Computed values

Compound	Symmetry	Case	Functional	Result
ordered Ge0.75Si0.25	R3m, #160	+1% (0001) biaxial strain	r2SCAN meta-GGA	E_strain 2.386 meV per atom; mean biaxial stress (tension positive) 1.869 GPa
OsLuB4	Pbam, #55	-	r2SCAN meta-GGA	elastic shear modulus 191 GPa; Young's modulus E 457 GPa; ν 0.20; density ρ 11.4 g/cc; K 252 GPa; universal anisotropy index A^U 0.07
CuNiCoS4	Imma	-	r2SCAN meta-GGA	wavelength of the dip in R(λ) 690 nm; reflectance at the dip 43 %
ordered Ga0.2Al0.8P	Imm2, #44	-	r2SCAN meta-GGA	percent a-axis strain at 1% volumetric strain 0.34; axial strain ε_b (%) at a volume strain of 1% 0.34; axial strain ε_c (%) at a volume strain of 1% 0.32
In5P2AsSb2	R3m, #160	-	DFT (PBEsol)	cell volume per atom 29.5 Å^3/atom
AlGaIrCa	C2/m, #12	-	PET-OMAD-S (machine-learned potential)	ΔH_f -0.63 eV/atom
Cu7PS6	P213	-	r2SCAN meta-GGA	EFG tensor eigenvalue V_zz for P 0.34 ×10²¹ V/m²; asymmetry parameter η of the P EFG tensor 0.00
BaMgTaN3	Cmcm	-	r2SCAN meta-GGA	ΔH_f -1.32 eV/atom